With DFT (r2SCAN), we obtain for Sr13Pt2 (P-1) an energy above the hull (EAH) of 2 meV/atom, a cohesive energy (E$_{coh}$) of 2.64 eV atom⁻¹, a density of 3.41 g cm⁻³ and a spin-orbit-corrected formation energy per atom of -0.306 eV atom⁻¹. With DFT (r2SCAN), we obtain for Nb$_2$W$_5$ (R$\bar{3}$m) a V$_{zz}$(Nb) of 0.08 ×10²¹ V/m², an asymmetry parameter η of the Nb EFG tensor of 0.00, a magnitude of e²qQ/h at the Nb site of 0.648 MHz and a highest zero-field quadrupole resonance frequency of the Nb nuclei of 0.108 MHz.